1. Au7GaBi2 [P-4m2]: r2SCAN meta-GGA bare intraband plasma frequency ħω_p 4.57 eV, lowest of the three principal unscreened plasma energies 3.23 eV, lowest bulk plasmon energy 10.43 eV, Q_LSP (−ε′/ε″) at 633 nm 0.75, percentage of solar radiation absorbed by an opaque slab 28 %, visible light transmittance of a 10 nm film 22 %
2. ordered Mg0.25Hg0.5Cd0.25Te [I-42m]: r2SCAN+rVV10 crystal density 6.34 g/cc, energy above the convex hull of competing phases 11 meV atom⁻¹, cohesion energy 2.29 eV atom⁻¹
3. rhombohedral perovskite BiAlO3: DFT (PBEsol) single-crystal elastic constant C44 71.80 GPa, Voigt-Reuss-Hill Poisson ratio ν_VRH 0.257, polycrystalline longitudinal sound velocity 5.407 km s⁻¹, transverse acoustic velocity vT in polycrystalline form 3.092 km s⁻¹, Debye temperature ΘD from the average sound velocity 459.9 K
4. Cm4SiS3 [I4/mmm]: r2SCAN meta-GGA total magnetic moment 0.00 μB per formula unit
5. Na2US3 [C2/m], (010) surface, 5.9 Å film: HSE06 hybrid DFT conduction band minimum below the vacuum level 2.92 eV
6. intermetallic Sr6InGa2 [Immm]: r2SCAN meta-GGA total magnetic moment per atom 0.04 μB/atom
7. potassium calcium hafnium sulfide (K2CaHfS4) [P2/m]: DFT (PBEsol) transverse acoustic velocity vT in polycrystalline form 2.845 km s⁻¹, Debye temperature ΘD from the average sound velocity 326.1 K
8. lanthanum scandium nickel phosphide (LaScNiP2) [P6_3mc]: DFT (PBEsol) lowest Γ-point phonon frequency excluding acoustic modes (imaginary reported as negative) 81.13 1/cm
9. C2H18CdN2O12S2 [P-1], biaxially strained by +0.8% in the (001) plane: r2SCAN+D3(BJ) (remark: doubtful) hole effective mass (harmonic mean over directions) 3.921 m0
10. lithium magnesium arsenide (LiMgAs) [F-43m], (211) surface plane: r2SCAN meta-GGA surface energy 0.93 J/m^2
11. CaGeTe2 [Pm]: r2SCAN+rVV10, at 300 K with vibrations r2SCAN volume at 300 K including vibrational effects 30.87 A^3/atom
12. r-boron monosulfide: r2SCAN+rVV10 absolute value of the nuclear quadrupole coupling constant of sulfur 19.4 MHz, highest S NQR frequency 9.72 MHz
13. strontium lead cadmium chloride (SrPb2CdCl8) [P2/m]: r2SCAN+rVV10 electron density-of-states effective mass 2.3 m0, CB effective density of states at 300 K 9e+19 cm^-3, gap to the next-higher conduction band 0.39 eV, hole effective mass mp* 1.2 m0, hole DOS effective mass 1.5 m0, VB effective density of states at 300 K 4.8e+19 cm^-3
14. calcium silver zinc phosphide (Ca2AgZn2P3) [P6_3/mmc]: r2SCAN meta-GGA EFG Vzz (Ca) -0.08 ×10²¹ V/m², asymmetry parameter η of the Ca EFG tensor 0.00, absolute value of the nuclear quadrupole coupling constant of calcium 0.076 MHz, highest Ca NQR frequency 0.016 MHz, EFG Vzz (Ag) 25.3 ×10²¹ V/m², asymmetry parameter η of the Ag EFG tensor 0.00
15. MnRhAsO [Pmmn], uudd state: DFT (PBEsol) N(E) within ~0.4 eV of EF 0.456 states/eV per atom, largest single-site spin moment (m_max) 3.824 μB, E − E(FM start) -42.43 meV per Mn atom
16. vanadium cobalt boride (VCoB3) [Cmcm]: r2SCAN meta-GGA per cent change in a-axis length for a unit-cell volume change of 1 per cent 0.40, Δb/b (%) per 1% ΔV/V 0.28, Δc/c (%) per 1% ΔV/V 0.31
17. intermetallic ZrCoPt2 [P4/mmm]: r2SCAN meta-GGA stiffness matrix element C11 304 GPa, stiffness matrix element C12 151 GPa, stiffness matrix element C13 151 GPa, stiffness matrix element C33 361 GPa, stiffness matrix element C44 114 GPa, stiffness matrix element C66 154 GPa
18. Zn2AlNO2 [Cmc2_1]: GW (G0W0@PBEsol) calculated smallest direct gap 3.300 eV
19. magnesium copper gold arsenide (Mg2CuAuAs2) [Pm]: r2SCAN meta-GGA occupation n_3d per Cu atom 9.8, normalized first moment of the occupied Cu 3d projected density of states about EF -4.11 eV, occupation n_5d per Au atom 9.6, normalized first moment of the occupied Au 5d projected density of states about EF -6.00 eV, occupation n_4s per As atom 1.8, normalized first moment of the occupied As 4s projected density of states about EF -11.82 eV
20. rubidium promethium zirconium sulfide (Rb3Pm3ZrS8) [R-3m]: r2SCAN+rVV10 shifted to the HSE06 gap ordinary refractive index at 589 nm 2.42, refractive index nc at 589 nm 2.21
21. calcium bismuth telluride (Ca3Bi2Te6) [R-3m]: r2SCAN+U crystal density 5.71 g/cc, energy above the convex hull of competing phases 15 meV atom⁻¹
22. barium zirconium oxide (BaZr2O5) [C2/m]: r2SCAN meta-GGA pressure coefficient of the band gap dE_g/dP -15.1 meV/GPa, calculated band gap volume deformation potential 1.83 eV, calculated direct band gap deformation potential ∂Eg,dir/∂ln V 2.45 eV, bulk modulus of elasticity 121 GPa
23. ordered Mg0.5Hg0.5S [R-3m], under 2 GPa: DFT (PBEsol) lowest Γ-point phonon frequency excluding acoustic modes (imaginary reported as negative) 79.22 1/cm
24. Na3WO4F [Pnma]: r2SCAN meta-GGA ΔE_hull 19 meV atom⁻¹, cohesion energy 5.06 eV atom⁻¹, crystal density 4.17 g/cc, formation energy per atom including spin-orbit coupling -2.451 eV atom⁻¹
25. CsCa(CO3)F [P-62m], hole-type charge carriers: r2SCAN + spin-orbit coupling (remark: The holes are so heavy that they may hop rather than move in bands, which the calculation assumes) S (600 K, doping 1e+18 cm⁻³) 728 μV/K, S (600 K, doping 1e+19 cm⁻³) 530 μV/K, S (600 K, doping 1e+20 cm⁻³) 330 μV/K, S (600 K, doping 1e+21 cm⁻³) 123 μV/K
26. ordered Ba0.5Sr0.5Mg [P4/mmm]: LDA+SOC N(E) within ~0.2 eV of EF 0.868 states/eV per atom, mean Fermi speed 3.896 10⁵ m/s
27. Ca2Fe2CP2 [C2/m]: r2SCAN meta-GGA occupation n_3d per Fe atom 6.9, normalized first moment of the occupied Fe 3d projected density of states about EF -2.68 eV, occupation n_2p per C atom 3.5, normalized first moment of the occupied C 2p projected density of states about EF -3.43 eV, occupation n_3p per P atom 4.2, normalized first moment of the occupied P 3p projected density of states about EF -3.75 eV
28. CaHg2Cd2O4(OH)Cl [R-3m]: HSE06+D3 average volume per atom 16.0 A^3/atom
29. intermetallic UPtGa [P-62m]: r2SCAN meta-GGA DOS at the Fermi level 0.60 per eV per atom
30. Sr2ScAg3 [P4/mmm]: r2SCAN meta-GGA N(E) within ~0.2 eV of EF 0.760 states/eV per atom, orientationally averaged unscreened plasma frequency 4.286 eV, basal-plane Drude plasma energy ħω_p 4.668 eV, Drude plasma energy ħω_p along the c axis 3.396 eV, product of resistivity and electron mean free path, averaged over directions 13.76 10⁻¹⁶ Ω m², in-plane ρ0 × λ (⊥ c) 11.99 10⁻¹⁶ Ω m²
31. tetragonal FeGa3(101) on hexagonal LiO(10-12): r2SCAN+rVV10 work of separation 3.84 J/m^2, shortest interfacial contact distance 1.81 Å, interface dipole 0.80 eV
32. ordered BaAl0.5Ga1.5O4 [P3]: r2SCAN meta-GGA ΔHf -2.65 eV atom⁻¹